First-principles data

Zn5MgCa2 (Cmcm) by r²SCAN => average volume per atom 20.8 A^3/atom
TiPt4Se10 (P-3m1), Ga substituting for Pt (site 1 of 2), 1 in 12 by r²SCAN+D3(BJ) => electronic DOS in a window of about ±0.4 eV centered on the Fermi energy 0.242 states/eV per atom
Ta2AlC(0001)/rhombohedral Ga2O3(01-12) by r²SCAN+rVV10 (remark: this method failed a lab check: work of separation) => separation work 3.23 J/m2
Cu2GeCl6 (R-3), using the Cu2SnCl6 cell parameters by revPBE0 => calculated direct gap E_g,dir 2.805 eV
kotoite-type Mg3B2O6, p-type conduction by HSE06+SOC => Seebeck coefficient α for a doping density of 1e+18/cm³ at 300 K 752 μV/K, Seebeck coefficient α for a doping density of 1e+19/cm³ at 300 K 554 μV/K, Seebeck coefficient α for a doping density of 1e+20/cm³ at 300 K 359 μV/K, Seebeck coefficient α for a doping density of 1e+21/cm³ at 300 K 179 μV/K
SnBeAg2S4 (I-4), Sn on the Be site by r²SCAN with HSE06 band edges (remark: further charges may be stable) => zero-phonon energy for hole capture at a centre of charge 0 1.15 eV, d_FC (hole capture, initial charge state 0) 0.44 eV, mean phonon energy ħω for hole capture at q = 0 23 meV, classical barrier for nonradiative hole capture in charge state 0 0.29 eV, peak emission energy E_em for hole capture at charge 0 (if radiative) 0.71 eV, PL band width W(300 K) for hole capture by the 0 state 0.37 eV
Al2Ru5 (R-3m), using the Fe5Al2 cell parameters by GGA-PBEsol => total magnetic moment per atom 0.17 μB/atom
Co–Fe–B metallic glass (55 at.% Co, 24 at.% Fe and 21 at.% B) by r²SCAN (remark: a learned potential made the glass; this method failed its lab check) => lattice component of the thermal conductivity at 300 K 0.91 W/m·K